First-principles data

r2SCAN+U predicts that double perovskite La2MnTiO6 has an elastic constant C46 of 1.1 GPa.
r²SCAN predicts that Zn6Ga5Al (space group C2/m) has an elastic constant C11 of 84.4 GPa, an elastic constant C12 of 60.7 GPa, an elastic constant C13 of 59.0 GPa, an elastic constant C22 of 87.8 GPa, an elastic constant C23 of 60.2 GPa and an elastic constant C33 of 165 GPa.
r2SCAN+U predicts that SrMn2O6 (space group P-31m) has an elastic constant C11 of 201 GPa, an elastic constant C12 of 125 GPa, an elastic constant C13 of 60.4 GPa, an elastic constant C33 of 115 GPa, an elastic constant C44 of 39.0 GPa and an elastic constant C15 of 24.3 GPa.
r2SCAN+rVV10 predicts that C20H34N4O18U2 (space group P-1) has an elastic constant C11 of 22.4 GPa, an elastic constant C12 of 13.5 GPa, an elastic constant C13 of 14.3 GPa, an elastic constant C22 of 27.6 GPa, an elastic constant C23 of 12.6 GPa and an elastic constant C33 of 42.1 GPa.
r²SCAN predicts that ScHf2ZrP4 (space group P2/m) has an elastic constant C11 of 240 GPa, an elastic constant C12 of 68.9 GPa, an elastic constant C13 of 97.6 GPa, an elastic constant C22 of 241 GPa, an elastic constant C23 of 97.7 GPa and an elastic constant C33 of 212 GPa.
r²SCAN gives NbVIr6 (space group P-6m2) an elastic constant C11 of 628 GPa, an elastic constant C12 of 198 GPa, an elastic constant C13 of 187 GPa, an elastic constant C33 of 681 GPa and an elastic constant C44 of 167 GPa.
r²SCAN predicts that Sr3Ni2In3 (space group C2/m) has an elastic constant C46 of -2.5 GPa.
r2SCAN+rVV10 predicts that C4H8CuO6 (space group P-1) has an elastic constant C11 of 34.4 GPa, an elastic constant C12 of 14.1 GPa, an elastic constant C13 of 15.3 GPa, an elastic constant C22 of 48.2 GPa, an elastic constant C23 of 12.8 GPa and an elastic constant C33 of 29.3 GPa.
r²SCAN gives Mg8ZnN6 (space group P6_3/mcm) an elastic constant C11 of 233 GPa, an elastic constant C12 of 99.1 GPa, an elastic constant C13 of 50.2 GPa, an elastic constant C33 of 226 GPa and an elastic constant C44 of 82.9 GPa.
r2SCAN+rVV10 predicts that C2H6BaN8O4 (space group C2/c) has an elastic constant C46 of -2.3 GPa.
r²SCAN gives KAuS5 (space group Ibam) an elastic constant C44 of 4.8 GPa, an elastic constant C55 of 9.2 GPa and an elastic constant C66 of 6.7 GPa.
r²SCAN gives YAu3Al3 (space group P2_1/m) an elastic constant C11 of 129 GPa, an elastic constant C12 of 87.2 GPa, an elastic constant C13 of 84.6 GPa, an elastic constant C22 of 188 GPa, an elastic constant C23 of 73.8 GPa and an elastic constant C33 of 179 GPa.
r2SCAN+U+rVV10 predicts that Fe(H2PO4)2·2H2O (space group P2_1/c) has an elastic constant C44 of 37.6 GPa, an elastic constant C55 of 25.1 GPa, an elastic constant C66 of 23.6 GPa, an elastic constant C15 of -12.3 GPa, an elastic constant C25 of -6.6 GPa and an elastic constant C35 of -19.0 GPa.
r2SCAN+rVV10 gives Y3NiTe (space group C2/m) an elastic constant C11 of 95.2 GPa, an elastic constant C12 of 47.0 GPa, an elastic constant C13 of 44.9 GPa, an elastic constant C22 of 91.2 GPa, an elastic constant C23 of 32.7 GPa and an elastic constant C33 of 108 GPa.
r2SCAN+rVV10 predicts that PtRhSe4 (space group P2/m) has an elastic constant C11 of 69.7 GPa, an elastic constant C12 of 35.8 GPa, an elastic constant C13 of 35.4 GPa, an elastic constant C22 of 171 GPa, an elastic constant C23 of 67.1 GPa and an elastic constant C33 of 169 GPa.
r²SCAN predicts that Sc3SiTe2 (space group C2/m) has an elastic constant C11 of 127 GPa, an elastic constant C12 of 36.4 GPa, an elastic constant C13 of 46.3 GPa, an elastic constant C22 of 128 GPa, an elastic constant C23 of 46.0 GPa and an elastic constant C33 of 116 GPa.
r²SCAN predicts that Mg4PdAg3 (space group P4/mmm) has an elastic constant C11 of 97.1 GPa, an elastic constant C12 of 67.9 GPa, an elastic constant C13 of 67.8 GPa, an elastic constant C33 of 90.2 GPa, an elastic constant C44 of 55.3 GPa and an elastic constant C66 of 53.2 GPa.
r²SCAN gives La3AuAl3 (space group C2/m) an elastic constant C46 of 1.7 GPa.
r2SCAN+U predicts that SrMgCo(PO4)2 (space group P-1) has an elastic constant C11 of 188 GPa, an elastic constant C12 of 69.8 GPa, an elastic constant C13 of 60.9 GPa, an elastic constant C22 of 76.8 GPa, an elastic constant C23 of 63.2 GPa and an elastic constant C33 of 154 GPa.
r²SCAN gives Ta2Rh3Pt4 (space group C2/m) an elastic constant C44 of 150 GPa, an elastic constant C55 of 115 GPa, an elastic constant C66 of 155 GPa, an elastic constant C15 of 33.0 GPa, an elastic constant C25 of -0.5 GPa and an elastic constant C35 of -40.8 GPa.
r²SCAN gives Ba4RuIr2O10 (space group Cmc2_1) an elastic constant C44 of 47.6 GPa, an elastic constant C55 of 45.1 GPa and an elastic constant C66 of 38.6 GPa.
r2SCAN+rVV10 gives HgZnTe2 (space group Pmn21) an elastic constant C11 of 74.3 GPa, an elastic constant C12 of 24.7 GPa, an elastic constant C13 of 39.4 GPa, an elastic constant C22 of 78.9 GPa, an elastic constant C23 of 40.0 GPa and an elastic constant C33 of 62.1 GPa.
r²SCAN predicts that Sc2RhAl8 (space group P4/mmm) has an elastic constant C11 of 209 GPa, an elastic constant C12 of 38.1 GPa, an elastic constant C13 of 57.9 GPa, an elastic constant C33 of 198 GPa, an elastic constant C44 of 80.2 GPa and an elastic constant C66 of 62.9 GPa.
r²SCAN gives La4In3 (space group R-3) an elastic constant C15 of 5.3 GPa.
r²SCAN predicts that Au3Zn8 (space group C2/m) has an elastic constant C46 of 3.4 GPa.
r²SCAN predicts that Ag2Zn3Al2 (space group C2/m) has an elastic constant C11 of 153 GPa, an elastic constant C12 of 81.7 GPa, an elastic constant C13 of 79.0 GPa, an elastic constant C22 of 98.5 GPa, an elastic constant C23 of 69.1 GPa and an elastic constant C33 of 141 GPa.
r2SCAN+rVV10 predicts that Cs2Te2 (space group Pbam) has an elastic constant C44 of 12.7 GPa, an elastic constant C55 of 10.7 GPa and an elastic constant C66 of 10.1 GPa.
r²SCAN gives Na5Y4Si4O16F (space group I-4) an elastic constant C11 of 182 GPa, an elastic constant C12 of 84.4 GPa, an elastic constant C13 of 73.6 GPa, an elastic constant C33 of 217 GPa, an elastic constant C44 of 54.6 GPa and an elastic constant C66 of 49.6 GPa.
r2SCAN+rVV10 gives Ba8P5Se (space group I-4) an elastic constant C16 of 0.4 GPa.
r²SCAN predicts that CoSe2 (space group C2/m) has an elastic constant C11 of 229 GPa, an elastic constant C12 of 56.5 GPa, an elastic constant C13 of 60.7 GPa, an elastic constant C22 of 200 GPa, an elastic constant C23 of 48.2 GPa and an elastic constant C33 of 146 GPa.
r²SCAN gives Nb3W5 (space group Im-3m) an elastic constant C11 of 447 GPa, an elastic constant C12 of 176 GPa and an elastic constant C44 of 85.5 GPa.
r²SCAN gives LaRuIn (space group C2/m) an elastic constant C44 of 38.7 GPa, an elastic constant C55 of 37.4 GPa, an elastic constant C66 of 39.7 GPa, an elastic constant C15 of 3.2 GPa, an elastic constant C25 of 6.8 GPa and an elastic constant C35 of -18.0 GPa.